crystal; symmetry; system; theory; remark; result
Y4Mg5Ag; C2/m; -; r²SCAN; -; "elastic constant (C11) 68.9 GPa; elastic constant (C12) 39.0 GPa; elastic constant (C13) 30.5 GPa; elastic constant (C22) 91.3 GPa; elastic constant (C23) 14.0 GPa; elastic constant (C33) 90.6 GPa"
ScAlSi; Cmcm; -; r²SCAN; -; resistivity at 300 K 16.4 μΩ cm
trigonal cobalt selenide Co2Se3; P-31c, No. 163; -; r²SCAN; -; net magnetic moment 0.00 μB per atom
ScFe2P2; I4/mmm; -; r²SCAN; -; "absorption of a small sphere in water (400 to 700 nm) 15 μm²/μm³; absorption of a small sphere in water (700 to 1350 nm) 7.4 μm²/μm³"
monoclinic scandium gallium oxide Sc2GaO4; P2_1/c, No. 14; -; r²SCAN; -; formation energy -3.20 eV per atom
hexagonal scandium rhodium gallium germanide Sc3Rh2Ga3Ge; P-62m, No. 189; -; r²SCAN; -; "plasma frequency 3.55 eV; rms Fermi velocity 3.97 ×10⁵ m/s; resistivity times mean free path 16.6 ×10⁻¹⁶ Ω m²; lowest plasma frequency 3.39 eV; highest plasma frequency 3.84 eV; resistivity times mean free path along best axis 16.3 ×10⁻¹⁶ Ω m²"
orthorhombic intermetallic CaAuGa; Pnma, No. 62; -; r²SCAN; -; "shear modulus 29.2 GPa; Young's modulus 77.1 GPa; Poisson ratio 0.32; density 8.01 g/cm³; hydrostatic bulk modulus 70.8 GPa; universal anisotropy index 0.44"
tetragonal UYSi2O8; I-4m2, No. 119; -; r²SCAN+U; -; "energy above hull 10 meV/atom; density 5.82 g/cm³"
hexagonal europium indium arsenide EuIn2As2; P6_3/mmc, No. 194; -; r²SCAN+rVV10; -; formation energy -0.80 eV per atom
rutile-type MgH2; -; 300 K; r²SCAN; -; "frequency below which heat is carried (50%) 148 cm-1; frequency below which heat is carried (90%) 320 cm-1"
α-NaFeO2-type HfSrN2; -; -; r²SCAN; -; calculated band gap 0.63 eV
tetragonal mercury zinc sulfide Hg3Zn4S7; I-4m2, No. 119; -; PBEsol; doubtful; "mean electronic relative permittivity 8.013; long-wavelength refractive index (mean over directions) 2.831"
triclinic RbAsIF3; P-1, No. 2; -; r²SCAN shifted to the HSE06 gap; -; "onset of direct absorption at 1 per μm 4.42 eV; calculated onset above band gap 0.01 eV; onset of direct absorption at 10 per μm 4.61 eV; direct absorption at 589 nm 0.00 per μm; efficiency of an ideal solar cell 0.5 μm thick by direct absorption 0.0 %"
Ti3Te; Pm-3n; +2% uniaxial strain along [001]; HSE06; -; volume 17.2 Å³ per atom
triclinic hafnium platinum selenide Hf3PtSe8; P1, No. 1; Cm configuration; PET-OMAD-S+D3(BJ) (machine-learned potential); -; volume 21.9 Å³ per atom
orthorhombic Li2H4O2BrI; Pmm2, No. 25; uniaxial [001] strain of -1%; HSE06; -; calculated smallest direct gap 5.005 eV
monoclinic lanthanum cobalt carbide LaCoC2; Cc, No. 9; electrons; HSE06 with spin–orbit coupling; -; "Seebeck coefficient at 300 K (doping 1e+18 per cm³) -497 μV/K; Seebeck coefficient at 300 K (doping 1e+19 per cm³) -342 μV/K; Seebeck coefficient at 300 K (doping 1e+20 per cm³) -157 μV/K; Seebeck coefficient at 300 K (doping 1e+21 per cm³) -49 μV/K"
monoclinic thallium bismuth iron oxide Tl2BiFeO6; C2/c, No. 15; -; r²SCAN+U; -; "nearest neighbours (Fe–O) 1.99 Å; nearest neighbours (Tl–O) 2.13 Å; nearest neighbours (Bi–O) 2.14 Å"
orthorhombic plutonium zinc silicide Pu2ZnSi3; Fmmm, No. 69; -; r²SCAN; -; formation energy -0.58 eV per atom
amorphous Co75Ti14B11; -; -; r²SCAN; a learned potential made the glass; "harmonic heat capacity (100 K) 0.236 J/(g K); harmonic heat capacity (150 K) 0.327 J/(g K); harmonic heat capacity (200 K) 0.377 J/(g K); harmonic heat capacity (250 K) 0.407 J/(g K); harmonic heat capacity (300 K) 0.426 J/(g K); harmonic heat capacity (400 K) 0.447 J/(g K)"
a-TeO2; -; Al at the Te position; HSE06; "this method failed its lab check; a learned potential made the glass; the carrier often lies away from the defect"; standard deviation over sites of the transition level above valence band (0/-1) 0.28 eV
rhombohedral magnesium bromide MgBr2; R-3m, No. 166; -; r²SCAN with spin–orbit coupling; -; "valence spin splitting 0.00 meV; valence spin splitting coefficient α 0.00 eV Å; conduction spin splitting 0.00 meV; conduction spin splitting coefficient α 0.00 eV Å"
monoclinic In7AlHg2Sb8Te2; Pm, No. 6; -; r²SCAN; -; formation energy -0.23 eV per atom
(02-21)-oriented trigonal intermetallic PdAuIn2 surface; P-3m1, No. 164; -; RPBE; -; surface energy 0.55 J/m²